Simulation summary

| compound | symmetry | case | functional | result |
|---|---|---|---|---|
| TlV3O6(SeO3)2 | P63 | 300 K | r2SCAN+rVV10 | median heat-carrier speed in the least thermally conductive direction 0.88 km/s |
| Nb2NiSe2S4 | C2/m | 300 K | r2SCAN+rVV10 | median heat-carrier speed in the least thermally conductive direction 1.3 km/s; median relaxation time of heat-carrying phonons along the lowest-κ direction 61 ps |
| Ba3In2As4 | C2/m | at 300 K | r2SCAN+rVV10 | median speed of heat-carrying phonons along the highest-κ direction 1.1 km/s; median relaxation time τ of the heat carriers in the direction of maximum thermal conductivity 8.4 ps |
| Be2(BO3)(OH)·H2O | P1 | 300 K | r2SCAN+rVV10 | median speed of heat-carrying phonons along the highest-κ direction 3.9 km/s; median relaxation time τ of the heat carriers in the direction of maximum thermal conductivity 3.0 ps |
| ZrAl8C7 | R-3m | at 300 K | r2SCAN | median heat-carrier speed in the least thermally conductive direction 4.7 km/s; median relaxation time of heat-carrying phonons along the lowest-κ direction 33 ps |
| CsGdZnTe3 | Cmcm | 300 K | r2SCAN+rVV10 | median speed of heat-carrying phonons along the highest-κ direction 1.2 km/s; median relaxation time τ of the heat carriers in the direction of maximum thermal conductivity 12 ps |
| BaSnTeO6 | P-31c | 300 K | r2SCAN | median speed of heat-carrying phonons along the highest-κ direction 2.0 km/s; median relaxation time τ of the heat carriers in the direction of maximum thermal conductivity 12 ps |
| BaMnO2Se | Cmcm | at 300 K | r2SCAN | median speed of heat-carrying phonons along the highest-κ direction 4.9 km/s; median relaxation time τ of the heat carriers in the direction of maximum thermal conductivity 3.2 ps |
| Bi4SnTe7 | P-3m1 | 300 K | r2SCAN+rVV10 | median heat-carrier speed in the least thermally conductive direction 0.81 km/s; median relaxation time of heat-carrying phonons along the lowest-κ direction 43 ps |
| LaHICl | P63mc | 300 K | r2SCAN+rVV10 | median heat-carrier speed in the least thermally conductive direction 1.3 km/s; median relaxation time of heat-carrying phonons along the lowest-κ direction 61 ps |
| PbB5O7F3 | Cmc21 | at 300 K | r2SCAN | median speed of heat-carrying phonons along the highest-κ direction 1.9 km/s |
| orthorhombic Ga2Se3 | - | 300 K | r2SCAN+rVV10 | median speed of heat-carrying phonons along the highest-κ direction 1.6 km/s; median relaxation time τ of the heat carriers in the direction of maximum thermal conductivity 18 ps |
| GaOF | P41212 | 300 K | r2SCAN | median heat-carrier speed in the least thermally conductive direction 1.9 km/s; median relaxation time of heat-carrying phonons along the lowest-κ direction 11 ps |
| BaGa2Se2S2 | Cccm | 600 K | r2SCAN+rVV10 | median speed of heat-carrying phonons along the highest-κ direction 1.7 km/s; median relaxation time τ of the heat carriers in the direction of maximum thermal conductivity 4.0 ps |
| AgV2O6 | P-1 | 300 K | r2SCAN | median speed of heat-carrying phonons along the highest-κ direction 2.3 km/s; median relaxation time τ of the heat carriers in the direction of maximum thermal conductivity 3.0 ps |
| MgSO4·H2O | C2/c | at 300 K | r2SCAN | median velocity of the phonons responsible for heat conduction 3.1 km/s |
| Tb(SeO3)Cl | Pnma | 300 K | r2SCAN | median speed of heat-carrying phonons along the highest-κ direction 2.3 km/s; median relaxation time τ of the heat carriers in the direction of maximum thermal conductivity 6.2 ps |
| Ba2AgSbO6 | I4/m | 300 K | r2SCAN | median speed of heat-carrying phonons along the highest-κ direction 2.1 km/s; median relaxation time τ of the heat carriers in the direction of maximum thermal conductivity 3.6 ps |
| RbPbIO6 | P6322 | 300 K | r2SCAN | median heat-carrier speed in the least thermally conductive direction 1.1 km/s; median relaxation time of heat-carrying phonons along the lowest-κ direction 15 ps |
| SrGeOS | Pbcm | at 300 K | r2SCAN | median heat-carrier speed in the least thermally conductive direction 1.6 km/s; median relaxation time of heat-carrying phonons along the lowest-κ direction 23 ps |
| TaSbO5 | C2/c | 300 K | r2SCAN | median speed of heat-carrying phonons along the highest-κ direction 4.8 km/s; median relaxation time τ of the heat carriers in the direction of maximum thermal conductivity 3.0 ps |
| YPaSe4 | C2/m | 600 K | r2SCAN+rVV10 | median heat-carrier speed in the least thermally conductive direction 1.2 km/s; median relaxation time of heat-carrying phonons along the lowest-κ direction 26 ps |
| α-CoV2O6 | - | 600 K | r2SCAN+U | median speed of heat-carrying phonons along the highest-κ direction 3.2 km/s; median relaxation time τ of the heat carriers in the direction of maximum thermal conductivity 0.37 ps |
| LiLa2VO6 | P-1 | at 300 K | r2SCAN | median heat-carrier speed in the least thermally conductive direction 2.0 km/s; median relaxation time of heat-carrying phonons along the lowest-κ direction 11 ps |